We ran r2SCAN on PdAg₄Au₅ (P4/mmm) and found that its reflectance at 450 nm is 45 %, its reflectance at 550 nm is 71 %, its reflectance at 633 nm is 76 % and its reflectance at 650 nm is 77 %.

When Hf₄PdCuP₂ (Pm) is calculated with r2SCAN, the reflectance at 450 nm is 40 %, the reflectance at 550 nm is 41 %, the reflectance at 633 nm is 46 % and the reflectance at 650 nm is 46 %.

When LaPd₄S₂ (P4₂/mnm) is calculated with r2SCAN, the reflectance at 450 nm is 44 %, the reflectance at 550 nm is 47 %, the reflectance at 633 nm is 51 % and the reflectance at 650 nm is 51 %.

We ran r2SCAN on Ni₄Ir₂GaSi (P-4m2) and found that its reflectance at 450 nm is 59 %, its reflectance at 550 nm is 60 %, its reflectance at 633 nm is 62 % and its reflectance at 650 nm is 61 %.

We ran r2SCAN on NbPtGe (Pnma) and found that its reflectance at 450 nm is 49 %, its reflectance at 550 nm is 52 %, its reflectance at 633 nm is 51 % and its reflectance at 650 nm is 51 %.

When La2Cu5Ge3 (Ibam) is calculated with r2SCAN, the reflectance at 450 nm is 43 %, the reflectance at 550 nm is 42 %, the reflectance at 633 nm is 48 % and the reflectance at 650 nm is 50 %.

When L12 La3In (Pm-3m) is calculated with r2SCAN, the reflectance at 450 nm is 63 %, the reflectance at 550 nm is 66 %, the reflectance at 633 nm is 68 % and the reflectance at 650 nm is 67 %.

We ran r2SCAN on Ir₅Sn₆Bi (I4mm) and found that its reflectance at 450 nm is 49 %, its reflectance at 550 nm is 49 %, its reflectance at 633 nm is 51 % and its reflectance at 650 nm is 50 %.

We ran r2SCAN on Ca₅Cd₃ (P4/mmm) and found that its reflectance at 450 nm is 42 %, its reflectance at 550 nm is 59 %, its reflectance at 633 nm is 81 % and its reflectance at 650 nm is 82 %.

When Ni₂HfGa (Fm-3m) is calculated with r2SCAN, the reflectance at 450 nm is 36 %, the reflectance at 550 nm is 49 %, the reflectance at 633 nm is 46 % and the reflectance at 650 nm is 44 %.

We ran r2SCAN on ScVP (P4/nmm) and found that its reflectance at 450 nm is 44 %, its reflectance at 550 nm is 50 %, its reflectance at 633 nm is 53 % and its reflectance at 650 nm is 54 %.

We ran r2SCAN on Zr₂Cu₄GaAl (P-3m1) and found that its reflectance at 450 nm is 51 %, its reflectance at 550 nm is 52 %, its reflectance at 633 nm is 52 % and its reflectance at 650 nm is 51 %.

We ran r2SCAN on NiPd (Pmma) and found that its reflectance at 450 nm is 61 %, its reflectance at 550 nm is 63 %, its reflectance at 633 nm is 66 % and its reflectance at 650 nm is 67 %.

We ran r2SCAN on Hf4NbC5 (R-3m) and found that its reflectance at 450 nm is 38 %, its reflectance at 550 nm is 41 %, its reflectance at 633 nm is 43 % and its reflectance at 650 nm is 43 %.

When Hf2GeSb (P63/mmc) is calculated with r2SCAN, the reflectance at 450 nm is 43 %, the reflectance at 550 nm is 48 %, the reflectance at 633 nm is 44 % and the reflectance at 650 nm is 43 %.

We ran r2SCAN on CaPd6Ag6 (Immm) and found that its reflectance at 450 nm is 50 %, its reflectance at 550 nm is 53 %, its reflectance at 633 nm is 59 % and its reflectance at 650 nm is 60 %.

We ran r²SCAN+rVV10 on Sr2BiSe4 (Pbam) and found that its reflectance at 450 nm is 29 %, its reflectance at 550 nm is 20 %, its reflectance at 633 nm is 18 % and its reflectance at 650 nm is 17 %.

We ran r2SCAN on CuZn₂GaSe₄ (R3m) and found that its reflectance at 450 nm is 22 %, its reflectance at 550 nm is 21 %, its reflectance at 633 nm is 18 % and its reflectance at 650 nm is 17 %.

We ran r2SCAN on Pd₃InBi₂ (Cmcm) and found that its reflectance at 450 nm is 58 %, its reflectance at 550 nm is 67 %, its reflectance at 633 nm is 71 % and its reflectance at 650 nm is 72 %.

When Dy₄CrGa₁₂ (Im-3m) is calculated with r2SCAN, the reflectance at 450 nm is 61 %, the reflectance at 550 nm is 60 %, the reflectance at 633 nm is 62 % and the reflectance at 650 nm is 63 %.

When Ca₃Ag₂InAl₆ (R-3m) is calculated with r2SCAN, the reflectance at 450 nm is 61 %, the reflectance at 550 nm is 61 %, the reflectance at 633 nm is 59 % and the reflectance at 650 nm is 59 %.

We ran r²SCAN+rVV10 on La2PSe (Pmmn) and found that its reflectance at 450 nm is 28 %, its reflectance at 550 nm is 23 %, its reflectance at 633 nm is 15 % and its reflectance at 650 nm is 13 %.

We ran r2SCAN on SrY₂In₃ (P4/mmm) and found that its reflectance at 450 nm is 60 %, its reflectance at 550 nm is 58 %, its reflectance at 633 nm is 59 % and its reflectance at 650 nm is 59 %.

We ran r2SCAN on Ag₄Zn (R-3m) and found that its reflectance at 450 nm is 84 %, its reflectance at 550 nm is 88 %, its reflectance at 633 nm is 89 % and its reflectance at 650 nm is 90 %.